| Formula | Space group | Theory | Remark | Result |
|---|---|---|---|---|
| monoclinic AgSeO4 | C2/c | r²SCAN | - | total spin moment per formula unit 1.00 μB |
| Ba2HfIrO6 | P-3m1 | r²SCAN | the magnetic order is undecided | M_tot 0.49 μB per formula unit |